DFT results

When epsilon-Ti2N (P42/mnm) is calculated with r²SCAN, from the optical spectrum, the Drude plasma frequency is 3.95 eV.
When B2 AlRu is calculated with r²SCAN, from the optical spectrum, the Drude plasma frequency is 8.02 eV.
We ran PBEsol, from the optical spectrum on La2BiO2 (I4/mmm) (wavelength: 555, thickness: 200) and found that its Drude plasma frequency is 4.08 eV.
We ran r²SCAN, from the optical spectrum on Ag2AuIn (I4/mmm) and found that its Drude plasma frequency is 8.30 eV.
We ran r²SCAN+rVV10, from the optical spectrum on SbSc3Te2 (Immm, #71) and found that its Drude plasma frequency is 4.25 eV.
When BiCaSe4Y4 (I4/m, #87) is calculated with r²SCAN+rVV10, from the optical spectrum, the Drude plasma frequency is 4.16 eV.
We ran PBEsol, from the optical spectrum on Ge4Pd3 (R-3m, #166) (wavelength: 633, thickness: 10) and found that its Drude plasma frequency is 6.32 eV.
When Al3Fe8 (R-3m, #166) is calculated with r²SCAN, from the optical spectrum, the Drude plasma frequency is 5.83 eV.
When Mo2O3N (P21) is calculated with r²SCAN, from the optical spectrum, the Drude plasma frequency is 3.03 eV.
When Ti2Ta2N5 (C2/m) is calculated with r²SCAN, from the optical spectrum, the Drude plasma frequency is 4.95 eV.
We ran r²SCAN, from the optical spectrum on GeLiPt (P63/mmc, #194) and found that its Drude plasma frequency is 7.16 eV.
When Be5Cu5Pd2 (P4/nmm, #129) (wavelength: 532, thickness: 10) is calculated with PBEsol, from the optical spectrum, the Drude plasma frequency is 7.72 eV.
When TaW2 (P63/mmc, #194) is calculated with r²SCAN, from the optical spectrum, the Drude plasma frequency is 3.56 eV.
When CSiTa3 (Cmcm, #63) is calculated with r²SCAN, from the optical spectrum, the Drude plasma frequency is 3.93 eV.
When Al4Li (Cmmm, #65) is calculated with r²SCAN, from the optical spectrum, the Drude plasma frequency is 8.50 eV.
We ran r²SCAN, from the optical spectrum on Ba2Nb5O9 (P4/mmm) and found that its Drude plasma frequency is 3.08 eV.